First-principles data

r²SCAN predicts that Gd11Y5O24 (C2) (for T = 600 K) has a percentage ratio of third-order to harmonic forces under classical thermal sampling of 21, a four-phonon share of heat-carrying phonon scattering in per cent of 5 and an off-diagonal contribution to lattice thermal conductivity in percent of 15.
r2SCAN on a learned potential's paths gives Cu migration by the vacancy mechanism in chalcopyrite CuInSe2 (I-42d) (path: the easiest) a migration energy of 1.12 eV.